DFT results

[r2SCAN+U] Li₂Mn₃Fe₂O₁₀ [Cm, #8], element: Li: calculated bandgap after full lithium extraction = 0.00 eV